Simulation summary

Task: estimate the HSE result for a Si_Ga center (11-fold site) in TiIrGa5 (space group P4/mmm, No. 123) (x_Si = 5%).
Answer: mean density of states in a window of roughly ±0.4 eV centred on E_F 0.336 states/eV per atom

Task: estimate the r2SCAN and r2SCAN+rVV10 result for Sn3GeS4 (space group Pm).
Answer: total (electronic + ionic) dielectric constant 26.4

Q: What does r2SCAN+rVV10 give for LiBeGaCl4 (space group P2_1/m, No. 11)?
A: The electron occupation of the 4s subshell per gallium atom is 1.9, the occupied Ga 4s band center relative to the valence band maximum is -2.37 eV, the electron occupation of the 4p subshell per gallium atom is 0.7, the electron occupation of the 3p subshell per chlorine atom is 5.4 and the occupied Cl 3p band center relative to the valence band maximum is -2.40 eV.

Task: estimate the r²SCAN result for La2MgIn (space group P4/mmm).
Answer: mean net atomic charge of La from Bader analysis 0.96 e, mean net atomic charge of Mg from Bader analysis -0.32 e and mean net atomic charge of In from Bader analysis -1.61 e